We ran GGA-PBEsol on PbSi3CGe3 (space group R3m) and found that its volume of the unit cell (hexagonal axes) is 492.1 Å³, its number of formula units Z is 3 and its volume per atom is 20.51 Å³. When calcium silver silicide (Ca9Ag4Si5) (space group P4/mmm) is calculated with r²SCAN, the volume of the unit cell (Z = 1) is 500.6 Å³. When Ta2W3Ge2Si8 (space group Fmm2) is calculated with GGA-PBEsol, the cell volume V is 843.3 Å³ and the number of atoms in the cell is 60. When tungsten technetium cobalt silicide (W3Tc7CoSi5) (space group R3m) is calculated with r²SCAN, the conventional cell volume (hexagonal axes) is 647.0 Å³ and the number of atoms in the cell is 48.